{"compound": "Sr2TcO4", "space_group": "I4/mmm", "method": "DFT (r2SCAN)", "total magnetic moment per atom [μB per atom]": 0.00}
{"compound": "monoclinic CaMgGe2S6", "space_group": "C2/c, #15", "method": "DFT (r2SCAN)", "E_hull [meV/atom]": 94, "atomization energy per atom [eV atom⁻¹]": 3.93, "ρ [g/cm³]": 2.94}
{"compound": "InMoO4F", "space_group": "C2/m", "method": "GW (G0W0 from r2SCAN)", "calculated E_g (direct) [eV]": 6.72, "quasiparticle residue at the top of the valence band": 0.75, "renormalisation factor Z at the conduction-band minimum": 0.80, "calculated E_g (with SOC) [eV]": 6.62, "calculated smallest direct gap including spin–orbit coupling (SOC) [eV]": 6.72}
{"compound": "spinel MnGa2O4", "system": "at a temperature of 600 K", "method": "r2SCAN+U", "third- to second-order force ratio F_3/F_2 in percent at classical thermal displacements": 21, "percentage of the inverse lifetime of heat-carrying phonons due to four-phonon collisions": 7, "percentage of κ_lat carried by phonon coherences": 10}
{"compound": "monoclinic Y2CoGe2", "space_group": "C2/m, #12", "method": "DFT (r2SCAN)", "stiffness matrix element C11 [GPa]": 158, "stiffness matrix element C12 [GPa]": 67.7, "stiffness matrix element C13 [GPa]": 41.6, "stiffness matrix element C22 [GPa]": 184, "stiffness matrix element C23 [GPa]": 48.4, "stiffness matrix element C33 [GPa]": 179}
{"compound": "trigonal BiScS2", "space_group": "P3m1, #156", "method": "r2SCAN+rVV10", "V_zz(Bi) [×10²¹ V/m²]": 73.6, "asymmetry parameter η of the Bi EFG tensor": 0.00, "Bi quadrupolar coupling magnitude [MHz]": 751, "frequency of the uppermost Bi NQR line [MHz]": 125, "V_zz(Sc) [×10²¹ V/m²]": -0.48, "asymmetry parameter η of the Sc EFG tensor": 0.00}
{"compound": "tetragonal WFe2AuN", "space_group": "P4/mmm, #123", "system": "constrained to the CrFe2AuN lattice", "method": "PBEsol+SOC", "average DOS within approximately ±0.2 eV of the Fermi level [states/eV per atom]": 1.091, "max. atomic spin moment m_s [Bohr magnetons]": 1.537, "largest orbital moment magnitude on any atom [Bohr magnetons]": 0.028}
{"compound": "MoSe2/HfSeS vdW heterojunction", "method": "r2SCAN+rVV10 with HSE06 band edges", "remark": "this method failed a lab check: barrier for holes", "valence band offset of HfSeS with respect to MoSe2 [eV]": -0.502}
{"compound": "(101)-oriented tetragonal Ce2O2Te surface", "space_group": "I4/mmm, #139", "system": "terminated by a half layer of Te over O", "method": "DFT (r2SCAN)", "γ_surf [J m-2]": 0.85}
{"compound": "trigonal Be3TeSe2", "space_group": "P31, #144", "system": "temperature: 300", "method": "r2SCAN+rVV10", "maximum directional lattice thermal conductivity at 300 K from the Boltzmann transport equation with r2SCAN [W/(m·K)]": 37.04, "isotopically pure average lattice thermal conductivity at 300 K (r2SCAN, BTE) [W/(m·K)]": 53.59, "four-phonon contribution to the total scattering rate of heat-carrying phonons at 300 K (BTE, r2SCAN) [%]": 5.0, "MFP below which phonons contribute 50% of κ_lat at 300 K (r²SCAN, BTE) [nm]": 219.1, "κ_ph,a (300 K, r2SCAN BTE) [W/(m·K)]": 37.04, "κ_L along b at 300 K (r2SCAN, phonon BTE) [W/(m·K)]": 37.04}
{"compound": "Mn7(PO4)6", "space_group": "P-1", "method": "r2SCAN+U", "remark": "the magnetic order is undecided", "μ_0M [T]": 0.00}
{"compound": "tetragonal ScCoCuSi2", "space_group": "I-4m2, #119", "method": "DFT (r2SCAN)", "R(450 nm) [%]": 45, "R(550 nm) [%]": 44, "R(633 nm) [%]": 53, "R(650 nm) [%]": 53}
{"compound": "cubic Sr2NbMoO6", "space_group": "Fm-3m, #225", "method": "r2SCAN+U", "distance between the nearest niobium and oxygen atoms [angstrom]": 1.97, "distance between the nearest molybdenum and oxygen atoms [angstrom]": 2.07, "distance between the nearest strontium and oxygen atoms [angstrom]": 2.86}
{"compound": "monoclinic Rb2Au2Sn", "space_group": "C2/c, #15", "method": "DFT (r2SCAN)", "lightness in the CIE L*a*b* color space": 74, "CIE 1976 a* coordinate": 1, "b* value": -3, "CIELAB chroma C*": 3}
{"compound": "zinc-blende ZnTe(111)B deposited on trigonal CaCd2As2(0001)", "method": "r2SCAN+rVV10 with HSE06 band edges", "valence band offset of ZnTe with respect to CaCd2As2 [eV]": -1.03, "conduction band offset of ZnTe with respect to CaCd2As2 [eV]": 0.10}
{"compound": "Ca2BiNiO6", "space_group": "P21/m", "method": "r2SCAN+U", "ratio of bulk modulus to shear modulus": 2.57, "longitudinal sound velocity v_L [km/s]": 5.73, "transverse sound velocity [km/s]": 2.90, "mean sound speed [km/s]": 3.25, "Debye temperature T_D [K]": 420, "amorphous limit of the lattice thermal conductivity [W/(m·K)]": 1.2}
{"compound": "orthorhombic NaBNH5", "space_group": "Pbca, #61", "method": "r2SCAN+rVV10", "shear modulus G [GPa]": 8, "Young modulus [GPa]": 20}
{"compound": "trigonal TlAgTeCl6", "space_group": "P312, #149", "method": "r2SCAN+rVV10", "electron occupation of the 6s subshell per thallium atom": 2.0, "VBM-referenced center of mass of the occupied Tl 6s partial DOS [eV]": -3.36, "electron occupation of the 6p subshell per thallium atom": 0.7, "electron occupation of the 4d subshell per silver atom": 9.9, "VBM-referenced center of mass of the occupied Ag 4d partial DOS [eV]": -1.59, "electron occupation of the 5s subshell per tellurium atom": 2.0}
{"compound": "monoclinic ZnSnSbAs", "space_group": "Cc, #9", "system": "holes", "method": "HSE06 with spin–orbit coupling", "maximum PF/τ at 300 K with a Seebeck coefficient of at least 100 μV/K in magnitude [×10¹⁰ W/(m K² s)]": 3.1, "maximum PF/τ at 600 K with a Seebeck coefficient of at least 100 μV/K in magnitude [×10¹⁰ W/(m K² s)]": 16, "maximum PF/τ at 900 K with a Seebeck coefficient of at least 100 μV/K in magnitude [×10¹⁰ W/(m K² s)]": 35}
{"compound": "cubic Cs2KSmCl6", "space_group": "Fm-3m, #225", "system": "mobile electrons", "method": "r2SCAN with spin–orbit coupling", "Seebeck coefficient S at T = 600 K and doping concentration 1e+18 cm⁻³ [uV/K]": -729, "Seebeck coefficient S at T = 600 K and doping concentration 1e+19 cm⁻³ [uV/K]": -531, "Seebeck coefficient S at T = 600 K and doping concentration 1e+20 cm⁻³ [uV/K]": -335, "Seebeck coefficient S at T = 600 K and doping concentration 1e+21 cm⁻³ [uV/K]": -149}
{"compound": "orthorhombic RbI3", "space_group": "Pnma, #62", "method": "r2SCAN+rVV10", "electron density-of-states effective mass [m0]": 5.0, "electron effective density of states (Nc) at 300 K [per cm³]": 2.8e+20, "energy difference between the first and second conduction bands [eV]": 0.00, "hole effective mass [m0]": 3.1, "valence band DOS mass [m0]": 5.3, "effective density of states in the valence band at 300 K [per cm³]": 3.1e+20}
{"compound": "hexagonal Ta6FeGa2", "space_group": "P-62m, #189", "method": "DFT (r2SCAN)", "ΔE_f [eV atom⁻¹]": -0.20}
{"compound": "orthorhombic Sr3VBr8", "space_group": "C222, #21", "method": "r2SCAN+U+rVV10 shifted to the HSE06 gap", "index of refraction along a at a wavelength of 589 nm": 1.72, "refractive index n_b at 589 nm": 1.73, "RI at 589 nm (along c)": 1.74}
{"compound": "tetragonal Cu6Fe2GeS8", "space_group": "P-4m2, #115", "method": "BEEF-vdW", "remark": "not the ground state", "calculated VBM–CBM gap [eV]": 0.00}